First-principles data

DFT (r2SCAN) run on Cu2SiSe3 (Cc, no. 9) finished: cell volume = 496.1 Å³, number of formula units Z = 4, volume per atom = 20.67 Å³
DFT (PBEsol) run on KNa2NiO2 (I4/mmm) finished: cell volume (12 atoms) = 193.2 Å³
MACE-MPA-0 (machine-learned potential) run on Cd5S4Se (R-3m, no. 166) finished: cell volume (hexagonal axes) = 642.4 Å³, number of formula units Z = 3, volume per atom = 21.41 Å³
DFT (r2SCAN) run on W2SO5 (P4mm, no. 99) finished: cell volume = 144.0 Å³, number of atoms in the cell = 8
DFT (r2SCAN) run on ScAgO2 (P3m1) finished: cell volume = 52.41 Å³, number of atoms in the cell = 4
MACE-MPA-0 (machine-learned potential) run on CoTiNi2N (P4/mmm, no. 123) finished: cell volume (5 atoms) = 54.49 Å³
DFT-LDA run on In2PSb (I-42d, no. 122) finished: cell volume = 463.2 Å³, number of formula units Z = 4
HISS run on V4CuGa (Cmmm, no. 65) finished: cell volume = 158.7 Å³, number of atoms in the cell = 12, volume per atom = 13.22 Å³